First-principles data

ZrCu4 in I4/m by r2SCAN → volume of the conventional unit cell 135.9 Å³, number of formula units Z 2
MoCo3Si5 in P3m1 by r2SCAN+rVV10 → volume of the unit cell (Z = 1) 117.0 Å³
Cd1 Hg3 S1 Te3 in #38 by r2SCAN → unit cell volume 529.1 Å³, number of formula units Z 2
YSc6InN8 in C2/m by PBEsol → cell volume V 377.2 Å³, number of formula units Z 2
Cd1 Mg2 Se4 Zn1 in #12 by MACE-MPA-0+D3(BJ) (machine-learned potential) → cell volume 324.5 Å³, number of formula units Z 2
Cd1 F6 Hf1 in #225 by PET-MAD-S 1.6 (machine-learned potential) → volume of the conventional unit cell 599.0 Å³, number of atoms in the cell 32
In2AlSb3 in Cm by PBEsol → volume of the conventional unit cell (12 atoms) 305.5 Å³
LaGd5IrSe2 in Amm2 by MACE-MPA-0 (machine-learned potential) → volume of the unit cell (Z = 2) 474.8 Å³
Mo5 Ta1 in #123 by EAM (force field) → volume of the conventional unit cell (Z = 1) 95.69 Å³
Ca1 Mn1 P2 Rh1 in #119 by r2SCAN → unit cell volume 154.1 Å³, number of formula units Z 2, volume per atom 15.41 Å³
O7 Sr2 Ta2 in #63 by r2SCAN → conventional cell volume 616.4 Å³, number of atoms in the cell 44, volume per atom 14.01 Å³
Bi2 Ca4 O1 in #139 by r2SCAN → cell volume V (14 atoms) 370.3 Å³
tau-Ta2Co21B6 by r2SCAN → cell volume (Z = 4) 1141 Å³
Ni12 Ta3 Ti1 in #123 by r2SCAN → volume of the unit cell 189.9 Å³, number of formula units Z 1
WMoMnB2 in Cmmm by SevenNet-l3i5 (machine-learned potential) → volume of the unit cell 212.5 Å³, number of atoms in the cell 20
Au2 Ba1 Ge1 Se4 in #23 by HSE06 → volume of the unit cell (16 atoms) 461.0 Å³, volume per atom 28.81 Å³
Cs1 N2 Nb1 in #227 by HSE06 → unit cell volume 696.6 Å³, number of atoms in the cell 32, volume per atom 21.77 Å³
ordered Mg0.8Zn0.2O in #87 by LDA → unit cell volume (20 atoms) 183.8 Å³
N2 Pu1 Sr1 in #166 by r2SCAN → conventional cell volume (hexagonal axes) 198.1 Å³, number of formula units Z 3, volume per atom 16.51 Å³
In2 Se4 Zn1 in #5 by PBE+D3(BJ) → unit cell volume (14 atoms) 378.4 Å³, volume per atom 27.03 Å³
Fe3 N4 Nb1 in #221 by r2SCAN → volume of the unit cell (8 atoms) 78.16 Å³
Al2 Co3 Ti3 in #155 by N12 → cell volume V (hexagonal axes, 24 atoms) 314.8 Å³, volume per atom 13.12 Å³
Cs2 F5 Hg1 in #123 by PBEsol → conventional cell volume (Z = 1) 184.9 Å³, volume per atom 23.11 Å³
Al1 Ta1 in #194 by vdW-DF2 → cell volume (4 atoms) 72.04 Å³
LiHIBr in Cm by PBEsol → cell volume V 204.0 Å³, number of formula units Z 2
Ga2 O7 Si2 in #14 by HSE06 → unit cell volume 242.9 Å³, number of atoms in the cell 22
C5 Mo2 Ta2 W1 in #156 by optPBE-vdW → unit cell volume (10 atoms) 110.2 Å³
In3 P3 S3 Tl2 in #6 by r2SCAN+SOC → volume of the conventional unit cell 300.4 Å³, number of atoms in the cell 11, volume per atom 27.31 Å³
laitakarite (Bi4Se3) in R-3m by rVV10 → cell volume (hexagonal axes) 669.4 Å³, number of atoms in the cell 21, volume per atom 31.88 Å³
N1 Ta1 in #194 by PBEsol → unit-cell volume 41.86 Å³, number of atoms in the cell 4
rutile CrO2 by vdW-DF2 → volume of the conventional unit cell 60.66 Å³, number of formula units Z 2
Al2 Cu1 Mg1 in #63 by r2SCAN → unit-cell volume 258.6 Å³, number of atoms in the cell 16